| crystal | space group | system | functional | remark | electron band mass [m₀] |
|---|---|---|---|---|---|
| BaGaAlS4 | P4/nbm | - | r2SCAN+rVV10 | - | 0.41 |
| WO2F | Pc, monoclinic | - | r2SCAN+U | - | 0.51 |
| NaMn(CO3)2 | P-1, triclinic | - | r2SCAN+U | - | 17.00 |
| CsLuCdS3 | Cmcm, orthorhombic | - | optB88-vdW | - | 0.30 |
| W2Mo3S9Se | Cm, monoclinic | two-dimensional (2D) nanosheet, 2 layers | rVV10 | - | 0.46 |
| HgGa4As4S | R3m, rhombohedral | - | GGA-PBEsol | doubtful: the gap is so narrow that the bands may be inverted | 0.02 |
| YAgSiS4 | P21/m | - | r²SCAN | - | 0.71 |
| YSO | Cmce, orthorhombic | - | SG4 | doubtful | 0.51 |